DFT results

| Crystal | Symmetry | Functional | Remark | Result |
|---|---|---|---|---|
| Sc₃₂PdSe₃₂S₁₅ | Cm | r2SCANh | - | conventional cell volume 3702 Å³; number of atoms in the cell 160 |
| ScRhGe (scandium rhodium germanide) | Pnma | r²SCAN | - | unit cell volume (Z = 4) 199.7 Å³ |
| AlGeO₃ | P3̄1m | MS-B86bl | - | unit-cell volume 118.9 Å³; number of atoms in the cell 10 |
| intermetallic CoAu₇ | Fm3̄m | PET-OMat-S (machine-learned potential) | not the ground state | unit cell volume (32 atoms) 553.4 Å³ |
| intermetallic YAu₂Sn₂ | P2₁/m | r²SCAN | - | unit cell volume 242.5 Å³; number of atoms in the cell 10 |
| GaB₃N₄ | P4̄3m | B3LYP | - | volume of the conventional unit cell 57.93 Å³; number of formula units Z 1 |
| La₂Ti₃O₉ (lanthanum titanium oxide) | I23 | r²SCAN | - | unit cell volume 746.5 Å³; number of atoms in the cell 56; volume per atom 13.33 Å³ |
| MgCdSe₂ (magnesium cadmium selenide) | P3m1 | GGA-PBE | - | unit cell volume 113.1 Å³; number of atoms in the cell 4 |